Computed values

1. BaHoAgSe3 [Cmcm]: r2SCAN+rVV10 hole effective mass along a 0.36 m₀, c-axis hole effective mass 0.92 m₀, effective mass of holes in the b direction 1.1 m₀
2. rhombohedral Rb2AmTe3O12 [R-3m]: r2SCAN m* of holes parallel to the (001) plane 11 m₀, c-axis hole effective mass 6.4 m₀
3. rhombohedral Mg2HfSnO6 [R3]: r2SCAN m* of holes parallel to the (001) plane 5.1 m₀, c-axis hole effective mass 3.8 m₀
4. orthorhombic La2MgO4 [Cmce]: r2SCAN hole effective mass along a 1.2 m₀, effective mass of holes in the b direction 4.8 m₀, c-axis hole effective mass 10 m₀